Simulation summary

Formula, Symmetry, Theory, Result
LaSc3Se6, "Imm2, #44", r2SCAN, unit-cell volume 516.7 Å³; number of formula units Z 2
Hf3Sn2CN, P21/m, r2SCAN, unit-cell volume (14 atoms) 236.7 Å³
Al13Fe4Si4, "F-43m, #216", PBE, unit-cell volume (84 atoms) 1243 Å³
CaIn2Sn6, C2/m, r2SCAN, unit-cell volume 493.6 Å³; number of formula units Z 2
Al2CoMn, "P4/mmm, #123", r2SCAN, unit-cell volume (4 atoms) 49.84 Å³; volume per atom 12.46 Å³
AlB2, "P6/mmm, #191", r2SCAN, unit-cell volume (3 atoms) 25.37 Å³
In2PSb, "Pmn21, #31", PBEsol, unit-cell volume (8 atoms) 237.1 Å³; volume per atom 29.64 Å³
Li2AuGa, F-43m, PET-OMat-S (machine-learned potential), unit-cell volume 242.8 Å³; number of formula units Z 4
CaO6PbTi2, "P4/mmm, #123", PBE, unit-cell volume 121.3 Å³; number of formula units Z 1; volume per atom 12.13 Å³
AsBaNa, "F-43m, #216", CAM-B3LYP, unit-cell volume (12 atoms) 421.5 Å³
NaBiSeS, R3m, r2SCAN+rVV10, "unit-cell volume (hexagonal axes, Z = 3) 298.9 Å³"
GePb4STe4, "I4mm, #107", SevenNet-0 (machine-learned potential), unit-cell volume (Z = 2) 660.9 Å³
BaIrO2, Cmcm, PBEsol, unit-cell volume (Z = 4) 269.6 Å³; volume per atom 16.85 Å³
BeZrIrAl, F-43m, WC, unit-cell volume (16 atoms) 236.1 Å³
AlAu2CdGaS8Zn3, "P1, #1", BLYP+D3, unit-cell volume 335.6 Å³; number of atoms in the cell 16; volume per atom 20.98 Å³
CdIn4O8Zn, "F-43m, #216", LDA, unit-cell volume 733.4 Å³; number of formula units Z 4; volume per atom 13.10 Å³